K₃AlF₆ (I4/mmm, No. 139) by GW (G0W0 from HSE06) => computed E_g^dir 10.10 eV
MgHg₂S₂Se (Cmc2₁, No. 36) by TPSSh => computed E_g^dir 1.396 eV
ordered Rb₀.₅K₀.₅CdAs (P4mm, No. 99) by HSE06 hybrid DFT => computed E_g^dir 0.860 eV
Ba₂MgSeO₆ (Fm-3m, No. 225) by DFT-LDA => computed E_g^dir 0.768 eV
BaSrSbBr (R3m) by HSE06 hybrid DFT => computed E_g^dir 1.875 eV, Hill-averaged shear modulus G_H 11.17 GPa, polycrystalline Young's modulus (Hill) 28.64 GPa, C11 42.74 GPa, C12 17.20 GPa, C13 14.01 GPa
YAlO3 (Pmc21), (010) surface, 11.3 Å film by HSEsol => computed E_g^dir 5.156 eV
Au₂CdSiSe₄ (I-42m, No. 121), constrained to the Ag₂CdSiSe₄ lattice by PBE0 => computed E_g^dir 1.031 eV
CdGaSbTe (R3m, No. 160), biaxially strained by +0.75% in the (0001) plane by HSE06 hybrid DFT => computed E_g^dir 0.535 eV, energy relative to the unstrained structure 1.017 meV/atom, average in-plane stress (σ_xx + σ_yy)/2 (tensile > 0) 0.674 GPa
C10CdMn2O10 (P-1) by CAM-B3LYP => computed E_g^dir 7.135 eV
SrMgZnF6 (P312), -0.5% biaxial strain in the (0001) plane by HSE06 hybrid DFT => computed E_g^dir 7.822 eV, energy relative to the unstrained structure 0.350 meV/atom, average in-plane stress (σ_xx + σ_yy)/2 (tensile > 0) -0.569 GPa
15R-SiC (R3m, No. 160), biaxially strained by -0.8% in the (11-20) plane by DD-PBE0 => computed E_g^dir 4.300 eV [observed: unstrained SiC (cubic, F-43m): smallest direct gap = 6.0 eV (300 K)]
KAu (Fm-3m, No. 225) by ωB97X => computed E_g^dir 6.494 eV
MgGa2SnN4 (Pmm2) by PBEsol+D3 => computed E_g^dir 0.514 eV
Pb₃ZnS₄ (P4/mmm, No. 123) by HSE06 hybrid DFT => computed E_g^dir 0.778 eV, direction-averaged hole mass m_h (harmonic mean) 0.160 mₑ, Hill-averaged shear modulus G_H 25.27 GPa, polycrystalline Young's modulus (Hill) 64.59 GPa, C11 91.07 GPa, C12 47.24 GPa
AsS₂ (C2/m, No. 12) by r²SCAN+D3(BJ) => computed E_g^dir 1.560 eV
ordered In₀.₂₅Al₀.₇₅P (Amm2, No. 38), biaxially strained by -1% in the (100) plane by DFT-LDA => computed E_g^dir 1.411 eV